Computed values

With r2SCAN meta-GGA, we obtain for Sc2S3 in Fddd a volume per atom of 21 A^3/atom.
With rev-vdW-DF2, we obtain for Nb3MoSe2Te6 in P3m1 (-1.5% uniaxial deformation along [1-100]) a volume per atom of 25 A^3/atom.
With r²SCAN+rVV10, we obtain for Rb5KBi2 in P-6m2 a volume per atom of 49 A^3/atom.
With GGA-PBEsol, we obtain for Be2Ge2P3Sb in C2 a volume per atom of 19 A^3/atom.